First-principles data

Ni3Al in P63/mmc by r2SCAN + spin-orbit coupling → orbital magnetic moment of nickel with spins along [120] 0.020 μ_B, μ_orb of Ni (spins ∥ a) 0.020 μ_B
LaMnRuSi2 in I-4m2 by r2SCAN + spin-orbit coupling → μ_orb of La (spins ∥ a) -0.001 μ_B
Ni3PdN in Cmmm by r2SCAN + spin-orbit coupling → orbital moment per Pd atom (M ∥ c) 0.030 μ_B, orbital moment per N atom (M ∥ c) 0.001 μ_B, μ_orb of Pd (spins ∥ a) 0.032 μ_B, μ_orb of N (spins ∥ a) 0.002 μ_B
NbV2Mn3 in P4/mmm by r2SCAN + spin-orbit coupling → orbital moment per V atom (M ∥ c) -0.022 μ_B, μ_orb of V (spins ∥ a) -0.022 μ_B
Rb2MnSc2Se6 in C2/m by r2SCAN + spin-orbit coupling → orbital moment μ_L of Mn for b-axis magnetisation 0.026 μ_B
Cu3CdTi4O12 in Im-3 by r2SCAN + spin-orbit coupling → μ_orb of Cu (spins ∥ a) 0.043 μ_B
CaFe2SiC in Cmcm by r2SCAN + spin-orbit coupling → orbital moment μ_L of Fe for b-axis magnetisation 0.055 μ_B
Mn5AuS8 in F-43m by r2SCAN + spin-orbit coupling → μ_orb of Au (spins ∥ a) 0.070 μ_B